Ca3 Ni2 O5 [Immm, No. 71] was studied in r²SCAN+rVV10, where its net moment equals 0.00 μB per formula unit. Within r2SCAN, Li3 S6 Sc1 Ti2 [P-1, No. 2] is found to have a total spin moment of 0.00 μB per formula unit. Within PBEsol, Co1 Ni2 Ru3 [Pmmm, No. 47] (remark: another spin order may be lower) is found to have a magnetic moment per formula unit of 1.40 μB. KBaSiTe3 [C2/m] was studied in r2SCAN, where its total magnetic moment equals 0.00 μB per formula unit. Within vdW-DF-cx, Hf1 O4 V1 [C2/m, No. 12] is found to have a magnetic moment of 1.00 μB/formula unit. Within r2SCAN, chalcopyrite AgGaTe₂ is found to have a net magnetic moment per formula unit of 0.00 μB. Within TASK, BaFeSO6 [P312] (remark: another spin order may be lower) is found to have a magnetic moment of 2.00 μB per formula unit. Within rVV10, As3Te2S [P-3m1] is found to have a net moment of 0.00 μB per formula unit. Ga3 Rh4 Sn1 [P4/mmm, No. 123] was studied in PBEsol, where its net magnetic moment equals 0.00 μB/formula unit. Within PBEsol, Cr1 Hg3 [I4/mmm, No. 139] (remark: not the ground state) is found to have a total spin moment per formula unit of 0.00 μB. Within r²SCAN+U+rVV10, ZnCo2Cl6 [C2/c] is found to have a total spin moment of 0.00 μB per formula unit. Cu2 Mn1 Se4 [Imma, No. 74] was studied in r2SCAN, where its net magnetic moment equals 2.78 μB per formula unit. KBiMn2O6 [Ima2] was studied in PBE, where its net moment equals 0.00 μB per formula unit. Mg2 Mn1 N4 W1 [P6₃/mmc, No. 194] was studied in r2SCAN, where its net magnetic moment per formula unit equals 0.00 μB. Ga7 Li2 Nb3 O2 [Pmma, No. 51] was studied in r2SCAN, where its net moment equals 0.00 μB/formula unit. Within r2SCAN, Co1 Ir1 Nb2 Pd8 [P-4m2, No. 115] (remark: another spin order may be lower) is found to have a magnetic moment per formula unit of 2.22 μB. Within r²SCAN+U, LiCo(PO4)F [P-1] is found to have a total magnetic moment of 0.00 μB/formula unit. Li3Tl3Gd2F12 [P1] was studied in r²SCAN+rVV10 (remark: the magnetic order is undecided), where its magnetic moment equals 14.0 μB/formula unit. Within PBE, B2 Ru5 Sn1 W2 [P4/mbm, No. 127] is found to have a total magnetic moment per formula unit of 0.00 μB. Within rev-vdW-DF2, Mn3 N1 Ni1 [P4/mmm, No. 123] is found to have a net magnetic moment of 4.60 μB per formula unit. Cs1 O8 Pa3 [R-3m, No. 166] was studied in r²SCAN+rVV10, where its net moment per formula unit equals 0.00 μB. Within r2SCAN, As2 Cd3 O8 [C2, No. 5] is found to have a net moment of 0.00 μB per formula unit. Al1 K1 O4 Ti1 [P6₃, No. 173] was studied in r2SCAN, where its net magnetic moment equals 0.00 μB per formula unit. Within r2SCAN, In3 K1 Mg1 [I-4m2, No. 119] is found to have a net magnetic moment of 0.00 μB per formula unit. Within r2SCAN, Na3 O18 P6 Y1 [P312, No. 149] is found to have a total magnetic moment of 0.00 μB/formula unit. Cd3Se2S [Cc] was studied in r²SCANh, where its total magnetic moment per formula unit equals 0.00 μB. Within r2SCAN, Co1 Ge1 [P6/mmm, No. 191] is found to have a total magnetic moment per formula unit of 0.00 μB. SnReMoS6 [P3m1] was studied in PBEsol+SOC (remark: another spin order may be lower), where its total magnetic moment equals 0.72 μB per formula unit. Within PBEsol+SOC, Cr1 Hf1 N3 V1 [P3m1, No. 156] (remark: another spin order may be lower) is found to have a net moment of 2.26 μB per formula unit. Zr2Sn [P-62m] was studied in r2SCAN, where its total spin moment equals 0.00 μB/formula unit. Al7 Ga1 O12 [R-3, No. 148] was studied in r2SCAN, where its net magnetic moment equals 0.00 μB/formula unit. Within r2SCAN, Sb2 Tb1 Y1 [P4/mmm, No. 123] (remark: 4f moments left out) is found to have a total spin moment of 0.00 μB per formula unit.